First-principles data

crystal	space group	case	functional	remark	result
GaO	P41212	electrons	r²SCAN + spin-orbit coupling	-	thermoelectric power (TEP) at 900 K with doping of 1e+18 per cubic centimetre -766 μV K⁻¹; thermoelectric power (TEP) at 900 K with doping of 1e+19 per cubic centimetre -568 μV K⁻¹; thermoelectric power (TEP) at 900 K with doping of 1e+20 per cubic centimetre -371 μV K⁻¹; thermoelectric power (TEP) at 900 K with doping of 1e+21 per cubic centimetre -185 μV K⁻¹
CaMg(PO4)F	C2/c	electrons	r²SCAN + spin-orbit coupling	-	thermoelectric power (TEP) at 900 K with doping of 1e+18 per cubic centimetre -551 μV K⁻¹; thermoelectric power (TEP) at 900 K with doping of 1e+19 per cubic centimetre -354 μV K⁻¹; thermoelectric power (TEP) at 900 K with doping of 1e+20 per cubic centimetre -169 μV K⁻¹
NbOF3	Cmcm	electrons	r²SCAN + spin-orbit coupling	-	thermoelectric power (TEP) at 900 K with doping of 1e+18 per cubic centimetre -678 μV K⁻¹; thermoelectric power (TEP) at 900 K with doping of 1e+19 per cubic centimetre -479 μV K⁻¹; thermoelectric power (TEP) at 900 K with doping of 1e+20 per cubic centimetre -281 μV K⁻¹; thermoelectric power (TEP) at 900 K with doping of 1e+21 per cubic centimetre -93 μV K⁻¹
InBF₄	Pmn2₁, no. 31	conduction-band electrons	r²SCAN + spin-orbit coupling	-	thermoelectric power (TEP) at 900 K with doping of 1e+18 per cubic centimetre -734 μV K⁻¹; thermoelectric power (TEP) at 900 K with doping of 1e+19 per cubic centimetre -536 μV K⁻¹; thermoelectric power (TEP) at 900 K with doping of 1e+20 per cubic centimetre -340 μV K⁻¹; thermoelectric power (TEP) at 900 K with doping of 1e+21 per cubic centimetre -157 μV K⁻¹
Zr₃Ni₃Sb₄	I4̄3d, no. 220	positive charge carriers (holes)	HSE06 + spin-orbit coupling	-	thermoelectric power (TEP) at 900 K with doping of 1e+18 per cubic centimetre -138 μV K⁻¹; thermoelectric power (TEP) at 900 K with doping of 1e+19 per cubic centimetre 83 μV K⁻¹; thermoelectric power (TEP) at 900 K with doping of 1e+20 per cubic centimetre 346 μV K⁻¹; thermoelectric power (TEP) at 900 K with doping of 1e+21 per cubic centimetre 168 μV K⁻¹
BaAg2GeS4	I-42m	holes	HSE06 + spin-orbit coupling	-	thermoelectric power (TEP) at 900 K with doping of 1e+18 per cubic centimetre 574 μV K⁻¹; thermoelectric power (TEP) at 900 K with doping of 1e+19 per cubic centimetre 377 μV K⁻¹; thermoelectric power (TEP) at 900 K with doping of 1e+20 per cubic centimetre 194 μV K⁻¹; thermoelectric power (TEP) at 900 K with doping of 1e+21 per cubic centimetre 93 μV K⁻¹
CaCuAsO₄	Imma, no. 74	conduction-band electrons	r²SCAN + spin-orbit coupling	-	thermoelectric power (TEP) at 900 K with doping of 1e+18 per cubic centimetre -606 μV K⁻¹; thermoelectric power (TEP) at 900 K with doping of 1e+19 per cubic centimetre -408 μV K⁻¹; thermoelectric power (TEP) at 900 K with doping of 1e+20 per cubic centimetre -217 μV K⁻¹; thermoelectric power (TEP) at 900 K with doping of 1e+21 per cubic centimetre -72 μV K⁻¹
KAlP4O12	C2/m	electrons	r²SCAN + spin-orbit coupling	-	thermoelectric power (TEP) at 900 K with doping of 1e+18 per cubic centimetre -560 μV K⁻¹; thermoelectric power (TEP) at 900 K with doping of 1e+19 per cubic centimetre -363 μV K⁻¹; thermoelectric power (TEP) at 900 K with doping of 1e+20 per cubic centimetre -177 μV K⁻¹
Cu₂HgSnSe₂S₂	Fmm2, no. 42	positive charge carriers (holes)	r²SCAN + spin-orbit coupling	The undoped crystal's own electrons and holes change the coefficient by 10 μV/K or more up to 10¹⁹ per cm³ at 300 K, up to 10²⁰ at 600 K and up to 10²⁰ at 900 K, and the second set's often at heavier doping and lower temperature too. Those values, of which some even have their sign reversed, hang on the gap, and on giving electrons and holes the same relaxation time. r2SCAN usually makes a gap too narrow. HSE06 gives these bands a gap of 0.54 eV	thermoelectric power (TEP) at 900 K with doping of 1e+18 per cubic centimetre -61 μV K⁻¹; thermoelectric power (TEP) at 900 K with doping of 1e+19 per cubic centimetre -37 μV K⁻¹; thermoelectric power (TEP) at 900 K with doping of 1e+20 per cubic centimetre 171 μV K⁻¹; thermoelectric power (TEP) at 900 K with doping of 1e+21 per cubic centimetre 161 μV K⁻¹
Ba₂LaTaO₆	R3̄, no. 148	conduction-band electrons	r²SCAN + spin-orbit coupling	-	thermoelectric power (TEP) at 900 K with doping of 1e+18 per cubic centimetre -776 μV K⁻¹; thermoelectric power (TEP) at 900 K with doping of 1e+19 per cubic centimetre -577 μV K⁻¹; thermoelectric power (TEP) at 900 K with doping of 1e+20 per cubic centimetre -379 μV K⁻¹; thermoelectric power (TEP) at 900 K with doping of 1e+21 per cubic centimetre -183 μV K⁻¹
Cs₂AgNbS₄	Fddd, no. 70	positive charge carriers (holes)	HSE06 + spin-orbit coupling	-	thermoelectric power (TEP) at 900 K with doping of 1e+18 per cubic centimetre 785 μV K⁻¹; thermoelectric power (TEP) at 900 K with doping of 1e+19 per cubic centimetre 587 μV K⁻¹; thermoelectric power (TEP) at 900 K with doping of 1e+20 per cubic centimetre 389 μV K⁻¹; thermoelectric power (TEP) at 900 K with doping of 1e+21 per cubic centimetre 192 μV K⁻¹
AgAs₂	P2₁/c, no. 14	conduction-band electrons	r²SCAN + spin-orbit coupling	The undoped crystal's own electrons and holes change the coefficient by 10 μV/K or more up to 10¹⁸ per cm³ at 600 K and up to 10¹⁹ at 900 K, and the second set's often at heavier doping and lower temperature too. Those values hang on the gap, and on giving electrons and holes the same relaxation time. r2SCAN usually makes a gap too narrow. HSE06 gives these bands a gap of 0.95 eV	thermoelectric power (TEP) at 900 K with doping of 1e+18 per cubic centimetre -173 μV K⁻¹; thermoelectric power (TEP) at 900 K with doping of 1e+19 per cubic centimetre -386 μV K⁻¹; thermoelectric power (TEP) at 900 K with doping of 1e+20 per cubic centimetre -279 μV K⁻¹; thermoelectric power (TEP) at 900 K with doping of 1e+21 per cubic centimetre -115 μV K⁻¹
BiSb3Te6	Cm	electrons	HSE06 + spin-orbit coupling	-	thermoelectric power (TEP) at 900 K with doping of 1e+18 per cubic centimetre 26 μV K⁻¹; thermoelectric power (TEP) at 900 K with doping of 1e+19 per cubic centimetre -14 μV K⁻¹; thermoelectric power (TEP) at 900 K with doping of 1e+20 per cubic centimetre -116 μV K⁻¹
Ba₃Nb₂O₂(PO₄)₄	P1̄, no. 2	positive charge carriers (holes)	r²SCAN + spin-orbit coupling	-	thermoelectric power (TEP) at 900 K with doping of 1e+18 per cubic centimetre 755 μV K⁻¹; thermoelectric power (TEP) at 900 K with doping of 1e+19 per cubic centimetre 556 μV K⁻¹; thermoelectric power (TEP) at 900 K with doping of 1e+20 per cubic centimetre 358 μV K⁻¹; thermoelectric power (TEP) at 900 K with doping of 1e+21 per cubic centimetre 163 μV K⁻¹
iron pyrite (FeS₂)	-	conduction-band electrons	r²SCAN + spin-orbit coupling	The undoped crystal's own electrons and holes change the coefficient by 10 μV/K or more up to 10¹⁸ per cm³ at 900 K, and the second set's often at heavier doping and lower temperature too. Those values hang on the gap, and on giving electrons and holes the same relaxation time. r2SCAN usually makes a gap too narrow	thermoelectric power (TEP) at 900 K with doping of 1e+18 per cubic centimetre -416 μV K⁻¹; thermoelectric power (TEP) at 900 K with doping of 1e+19 per cubic centimetre -334 μV K⁻¹; thermoelectric power (TEP) at 900 K with doping of 1e+20 per cubic centimetre -159 μV K⁻¹
C₈H₈Cl₂N₄Zn	Ccce, no. 68	conduction-band electrons	HSE06 + spin-orbit coupling	-	thermoelectric power (TEP) at 900 K with doping of 1e+18 per cubic centimetre -754 μV K⁻¹; thermoelectric power (TEP) at 900 K with doping of 1e+19 per cubic centimetre -556 μV K⁻¹; thermoelectric power (TEP) at 900 K with doping of 1e+20 per cubic centimetre -357 μV K⁻¹; thermoelectric power (TEP) at 900 K with doping of 1e+21 per cubic centimetre -160 μV K⁻¹
Ag₂HgSiTe₂Se₂	C2, no. 5	conduction-band electrons	HSE06 + spin-orbit coupling	-	thermoelectric power (TEP) at 900 K with doping of 1e+18 per cubic centimetre -439 μV K⁻¹; thermoelectric power (TEP) at 900 K with doping of 1e+19 per cubic centimetre -265 μV K⁻¹; thermoelectric power (TEP) at 900 K with doping of 1e+20 per cubic centimetre -152 μV K⁻¹
HfGe2F8	C2/m	holes	HSE06 + spin-orbit coupling	-	thermoelectric power (TEP) at 900 K with doping of 1e+18 per cubic centimetre 810 μV K⁻¹; thermoelectric power (TEP) at 900 K with doping of 1e+19 per cubic centimetre 612 μV K⁻¹; thermoelectric power (TEP) at 900 K with doping of 1e+20 per cubic centimetre 413 μV K⁻¹; thermoelectric power (TEP) at 900 K with doping of 1e+21 per cubic centimetre 213 μV K⁻¹
Y₄Zr₃O₁₂	P1̄, no. 2	conduction-band electrons	HSE06 + spin-orbit coupling	-	thermoelectric power (TEP) at 900 K with doping of 1e+18 per cubic centimetre -727 μV K⁻¹; thermoelectric power (TEP) at 900 K with doping of 1e+19 per cubic centimetre -529 μV K⁻¹; thermoelectric power (TEP) at 900 K with doping of 1e+20 per cubic centimetre -332 μV K⁻¹; thermoelectric power (TEP) at 900 K with doping of 1e+21 per cubic centimetre -142 μV K⁻¹
TlAgV₂O₆	C2/c, no. 15	positive charge carriers (holes)	r²SCAN + spin-orbit coupling	The holes are so heavy that they may hop rather than move in bands, which the calculation assumes	thermoelectric power (TEP) at 900 K with doping of 1e+18 per cubic centimetre 856 μV K⁻¹; thermoelectric power (TEP) at 900 K with doping of 1e+19 per cubic centimetre 658 μV K⁻¹; thermoelectric power (TEP) at 900 K with doping of 1e+20 per cubic centimetre 460 μV K⁻¹; thermoelectric power (TEP) at 900 K with doping of 1e+21 per cubic centimetre 260 μV K⁻¹
AsS₂	P1̄, no. 2	conduction-band electrons	HSE06 + spin-orbit coupling	-	thermoelectric power (TEP) at 900 K with doping of 1e+18 per cubic centimetre -745 μV K⁻¹; thermoelectric power (TEP) at 900 K with doping of 1e+19 per cubic centimetre -546 μV K⁻¹; thermoelectric power (TEP) at 900 K with doping of 1e+20 per cubic centimetre -349 μV K⁻¹; thermoelectric power (TEP) at 900 K with doping of 1e+21 per cubic centimetre -162 μV K⁻¹
MgAlO(PO₄)	P2₁/c, no. 14	conduction-band electrons	HSE06 + spin-orbit coupling	-	thermoelectric power (TEP) at 900 K with doping of 1e+18 per cubic centimetre -546 μV K⁻¹; thermoelectric power (TEP) at 900 K with doping of 1e+19 per cubic centimetre -349 μV K⁻¹; thermoelectric power (TEP) at 900 K with doping of 1e+20 per cubic centimetre -165 μV K⁻¹
Lu2SiO5	P21/c	electrons	r²SCAN + spin-orbit coupling	-	thermoelectric power (TEP) at 900 K with doping of 1e+18 per cubic centimetre -543 μV K⁻¹; thermoelectric power (TEP) at 900 K with doping of 1e+19 per cubic centimetre -346 μV K⁻¹; thermoelectric power (TEP) at 900 K with doping of 1e+20 per cubic centimetre -162 μV K⁻¹
YAgS₂	P3m1, no. 156	positive charge carriers (holes)	HSE06 + spin-orbit coupling	-	thermoelectric power (TEP) at 900 K with doping of 1e+18 per cubic centimetre 756 μV K⁻¹; thermoelectric power (TEP) at 900 K with doping of 1e+19 per cubic centimetre 558 μV K⁻¹; thermoelectric power (TEP) at 900 K with doping of 1e+20 per cubic centimetre 360 μV K⁻¹; thermoelectric power (TEP) at 900 K with doping of 1e+21 per cubic centimetre 171 μV K⁻¹